Computed values

YCu4P3 [P4/nmm, no. 129] | r2SCAN meta-GGA | cell volume (16 atoms) 233.6 Å³ | volume per atom 14.60 Å³
BaLaAl2Ge2 [P-3m1] | DFT (PBEsol) | unit cell volume 150.0 Å³ | number of atoms in the cell 6
Al3As2Sb [P3m1, no. 156] | PET-OMat-S (machine-learned potential) | unit cell volume (Z = 1) 154.1 Å³
Y6Ge3SeS2 [C2/m, no. 12] | DFT (PBEsol) | volume of the unit cell (24 atoms) 552.7 Å³
RbYO2 [P63/mmc, no. 194] | r2SCAN meta-GGA | cell volume V 136.4 Å³ | number of atoms in the cell 8 | volume per atom 17.05 Å³
V2Mo2O11 [P-1, no. 2] | r²SCAN+U | unit-cell volume 201.6 Å³ | number of atoms in the cell 15
CaGeCO [P3m1, no. 156] | MACE-MPA-0 (machine-learned potential) | cell volume 68.03 Å³ | number of formula units Z 1
KAc2OsSe6 [Fm-3m, no. 225] | SevenNet-0 (machine-learned potential) | unit cell volume 1139 Å³ | number of formula units Z 4 | volume per atom 28.47 Å³
Na2BaGeO4 [I-42m, no. 121] | r2SCAN meta-GGA | cell volume 236.6 Å³ | number of formula units Z 2
V6TaMo [P4/mmm, no. 123] | PET-OMAD-S (machine-learned potential) | volume of the conventional unit cell (8 atoms) 110.6 Å³
Ca3Al2As4 [C2/c, no. 15] | r²SCAN+rVV10 | cell volume V 860.8 Å³ | number of atoms in the cell 36
NaUO3 [Im-3, no. 204] | r2SCAN meta-GGA | cell volume V 574.4 Å³ | number of formula units Z 8
LaAu3C3 [P3m1, no. 156] | r2SCAN meta-GGA | conventional cell volume 986.2 Å³ | number of atoms in the cell 56 | volume per atom 17.61 Å³
Sc3Hf3Ti2N8 [R-3m, no. 166] | DFT (PBEsol) | cell volume (hexagonal axes) 519.5 Å³ | number of atoms in the cell 48
Ba4NiZn3 [Pmm2] | r2SCAN meta-GGA | unit-cell volume (Z = 1) 283.9 Å³ | volume per atom 35.49 Å³
SrRh2As2 [I4/mmm] | r2SCAN meta-GGA | unit cell volume 199.5 Å³ | number of atoms in the cell 10
CrVO4 [C2/m, no. 12] | r2SCAN meta-GGA | volume of the conventional unit cell 269.8 Å³ | number of atoms in the cell 24
P2O2F4 [P-1] | PBE+D3 | unit cell volume (Z = 2) 259.2 Å³ | volume per atom 16.20 Å³
ZrIrAuAl [F-43m, no. 216] | SevenNet-l3i5 (machine-learned potential) | conventional cell volume 271.2 Å³ | number of formula units Z 4 | volume per atom 16.95 Å³
RbLiZrF6 [P4/nmm, no. 129] | r2SCAN meta-GGA | cell volume (Z = 2) 286.9 Å³
Sr3PbSe2S2 [P4/mmm, no. 123] | r²SCAN+rVV10 | volume of the conventional unit cell 228.2 Å³ | number of formula units Z 1
bcc Sn [Im-3m, no. 229] | DFT (PBEsol) | cell volume V (2 atoms) 52.52 Å³
Cd4MgZnSe2Te4 [P3m1] | PET-OMAD-S (machine-learned potential) | volume of the conventional unit cell 369.3 Å³ | number of atoms in the cell 12 | volume per atom 30.77 Å³
Ba2CuN2 [I4/mmm, no. 139] | SevenNet-l3i5 (machine-learned potential) | cell volume V (10 atoms) 221.5 Å³ | volume per atom 22.15 Å³
MnFeNi [I4mm] | MEAM (force field) | unit cell volume 70.64 Å³ | number of formula units Z 2
ScNi2Si2 [I4/mmm, no. 139] | DFT (PBEsol) | cell volume V (10 atoms) 135.5 Å³ | volume per atom 13.55 Å³
Mn2Ge4SeTe5 [C2/m, no. 12] | SevenNet-0 (machine-learned potential) (remark: not the ground state) | cell volume V (24 atoms) 618.7 Å³
BaNiCuGe2 [I-4m2, no. 119] | r2SCAN meta-GGA | conventional cell volume 206.2 Å³ | number of formula units Z 2
SrCuZnGe2 [I-4m2] | r2SCAN meta-GGA | volume of the unit cell (Z = 2) 191.6 Å³ | volume per atom 19.16 Å³
LuMn2C2 [Fddd] | SG4 | volume of the unit cell (40 atoms) 435.5 Å³
YSi2 [P6/mmm, no. 191] | vdW-DF3-opt2 | cell volume (Z = 1) 56.79 Å³
Ba7RhAu3 [Cm] | r2SCAN meta-GGA | unit cell volume (Z = 2) 886.2 Å³